Simulation summary

DFT (PBEsol) run on Rb4HCl2Br (space group P2/m) finished: volume per atom = 34.9 Å³ per atom
PET-OMat-S (machine-learned potential) run on Mo2Mn2FeCoGa2 (space group P-4m2) finished: volume per atom = 12.6 Å³ per atom
r2SCAN meta-GGA run on Pd20Ag3P6 (space group Fm-3m) finished: volume per atom = 15.0 Å³ per atom
r2SCAN meta-GGA run on TlInHfF6 (space group P42nm) finished: volume per atom = 20.8 Å³ per atom